Ga2Se3 (No. 178)
functional: r2SCAN+rVV10
electrons per atom (filled shells, Ga 4s): 1.0
band centre from the valence band top (filled shells, Ga 4s): -7.24 eV
electrons per atom (filled shells, Ga 4p): 1.7
electrons per atom (filled shells, Se 4p): 4.4
band centre from the valence band top (filled shells, Se 4p): -2.72 eV